DFT results

[r2SCAN meta-GGA] Mg2CuIn2 (space group Ibam): imaginary part of the interband dielectric function at 0.5 eV = 195, imaginary part of the interband dielectric function at 0.75 eV = 102, imaginary part of the interband dielectric function at 1 eV = 63, imaginary part of the interband dielectric function at 1.25 eV = 44, imaginary part of the interband dielectric function at 1.5 eV = 33, imaginary part of the interband dielectric function at 2 eV = 16
[r2SCAN meta-GGA] Y6Mg2C (space group C2/m): imaginary part of the interband dielectric function at 0.5 eV = 54, imaginary part of the interband dielectric function at 0.75 eV = 40, imaginary part of the interband dielectric function at 1 eV = 27, imaginary part of the interband dielectric function at 1.25 eV = 28, imaginary part of the interband dielectric function at 1.5 eV = 21, imaginary part of the interband dielectric function at 2 eV = 13
[r2SCAN meta-GGA] Fe2NiSi (space group I4/mmm): imaginary part of the interband dielectric function at 3 eV = 13, imaginary part of the interband dielectric function at 5 eV = 7.7
[r2SCAN meta-GGA] SnAg₃Ba₂ (space group No. 69): imaginary part of the interband dielectric function at 3 eV = 4.1, imaginary part of the interband dielectric function at 5 eV = 5.2
[r2SCAN meta-GGA] Hf₄GeSi (space group No. 97): imaginary part of the interband dielectric function at 0.5 eV = 42, imaginary part of the interband dielectric function at 0.75 eV = 26, imaginary part of the interband dielectric function at 1 eV = 22, imaginary part of the interband dielectric function at 1.25 eV = 20, imaginary part of the interband dielectric function at 1.5 eV = 21, imaginary part of the interband dielectric function at 2 eV = 15
[r2SCAN meta-GGA] Al₃Ni₄Si (space group No. 146): imaginary part of the interband dielectric function at 0.5 eV = 5.4, imaginary part of the interband dielectric function at 0.75 eV = 11, imaginary part of the interband dielectric function at 1 eV = 29, imaginary part of the interband dielectric function at 1.25 eV = 28, imaginary part of the interband dielectric function at 1.5 eV = 21, imaginary part of the interband dielectric function at 2 eV = 16
[r2SCAN meta-GGA] CuMgBa (space group No. 189): imaginary part of the interband dielectric function at 0.5 eV = 83, imaginary part of the interband dielectric function at 0.75 eV = 52, imaginary part of the interband dielectric function at 1 eV = 32, imaginary part of the interband dielectric function at 1.25 eV = 15, imaginary part of the interband dielectric function at 1.5 eV = 18, imaginary part of the interband dielectric function at 2 eV = 12
[r2SCAN meta-GGA] Sn₈PdY₄ (space group No. 25): imaginary part of the interband dielectric function at 3 eV = 15, imaginary part of the interband dielectric function at 5 eV = 7.6
[r2SCAN meta-GGA] NbTiGe (space group No. 189): imaginary part of the interband dielectric function at 0.5 eV = 60, imaginary part of the interband dielectric function at 0.75 eV = 44, imaginary part of the interband dielectric function at 1 eV = 35, imaginary part of the interband dielectric function at 1.25 eV = 30, imaginary part of the interband dielectric function at 1.5 eV = 33, imaginary part of the interband dielectric function at 2 eV = 29
[r2SCAN meta-GGA] Zr3Pd2ZnAl3 (space group P-62m): imaginary part of the interband dielectric function at 3 eV = 13, imaginary part of the interband dielectric function at 5 eV = 9.6
[r2SCAN meta-GGA] Be₁₃La (space group No. 226): imaginary part of the interband dielectric function at 0.5 eV = 48, imaginary part of the interband dielectric function at 0.75 eV = 21, imaginary part of the interband dielectric function at 1 eV = 20, imaginary part of the interband dielectric function at 1.25 eV = 15, imaginary part of the interband dielectric function at 1.5 eV = 15, imaginary part of the interband dielectric function at 2 eV = 17
[r2SCAN meta-GGA] SrSi (space group No. 62): imaginary part of the interband dielectric function at 3 eV = 15, imaginary part of the interband dielectric function at 5 eV = 6.6